DFT results

Within r²SCAN, Cu₃PO₄ in I-42m is found to have a conventional cell volume (16 atoms) of 178.4 Å³ and a volume per atom of 11.15 Å³. KRb₂SnPbCl₈ in P-1 was studied in r²SCAN, where its conventional cell volume (Z = 1) equals 536.4 Å³. Within r²SCAN, calcium titanium oxide (CaTiO₃) in P4mm is found to have a unit-cell volume of 58.70 Å³, a number of formula units Z of 1 and a volume per atom of 11.74 Å³. KSr2Nb3Os8Sn5 in P4/mmm was studied in r²SCAN, where its unit cell volume equals 422.6 Å³ and its number of formula units Z equals 1. Ta in Im-3m was studied in PET-OMat-S (machine-learned potential), where its unit-cell volume (2 atoms) equals 36.50 Å³. AgZn₄ intermetallic in Immm was studied in r²SCAN, where its cell volume V equals 148.4 Å³ and its number of formula units Z equals 2. Cs2GeVF6 in Fm-3m was studied in r²SCAN+U, where its volume of the conventional unit cell equals 676.4 Å³, its number of formula units Z equals 4 and its volume per atom equals 16.91 Å³. Within r²SCAN+rVV10, MgInAsTe in Pmn21 is found to have a conventional cell volume of 244.3 Å³ and a number of formula units Z of 2. Within r²SCAN, at 300 K with vibrations, 3C-SiC is found to have a unit cell volume of 83.44 Å³, a number of atoms in the cell of 8 and a volume per atom of 10.43 Å³. Ti3AlC in Pm-3m was studied in PBEsol, where its conventional cell volume (Z = 1) equals 71.04 Å³. Zn₄CdS₄Se in Cm was studied in PBE, where its cell volume (20 atoms) equals 446.1 Å³ and its volume per atom equals 22.31 Å³. Within MACE-MPA-0 (machine-learned potential), Pd3Co3Pt2Ni2 in P4mm is found to have a unit cell volume of 134.3 Å³, a number of formula units Z of 1 and a volume per atom of 13.43 Å³. Within r²SCAN+U, CoTiAs₂O₆ in R3 is found to have a cell volume (hexagonal axes) of 426.0 Å³ and a number of formula units Z of 3. vanadium chloride (VCl₃) in R-3 was studied in B3LYP, where its unit cell volume (hexagonal axes) equals 1024 Å³ and its number of atoms in the cell equals 24. Cd₂SeS in P-4m2 was studied in HSE06, where its cell volume V equals 109.0 Å³ and its number of formula units Z equals 1. Within r²SCAN, CaPdZn intermetallic in Pnma is found to have a cell volume V (Z = 4) of 239.3 Å³. CoOs3 in I4/mmm was studied in r²SCAN, where its cell volume equals 110.6 Å³ and its number of formula units Z equals 2. yttrium niobium carbide (YNb₃C₃) in R3m was studied in r²SCAN, where its unit-cell volume (hexagonal axes, 21 atoms) equals 287.7 Å³. rock-salt BaO in Fm-3m was studied in r²SCAN, where its cell volume equals 174.1 Å³ and its number of formula units Z equals 4. Ba₂Pr₂Bi₃ intermetallic in R-3m was studied in r²SCAN+rVV10, where its unit cell volume (hexagonal axes) equals 905.9 Å³ and its number of atoms in the cell equals 21. As in Pm-3m was studied in PBEsol, where its cell volume V equals 19.54 Å³ and its number of atoms in the cell equals 1. Within r²SCAN, Hg5SSe3Te in Imm2 is found to have a volume of the unit cell (20 atoms) of 599.1 Å³. Within GFN1-xTB (tight binding), GaAl₃BAs₅ in R3m is found to have a unit cell volume (hexagonal axes, Z = 3) of 612.2 Å³ and a volume per atom of 20.41 Å³. gold indium tin antimonide (Au₄InSn₂Sb) in I4/mmm was studied in r²SCAN+rVV10, where its cell volume (Z = 2) equals 361.4 Å³.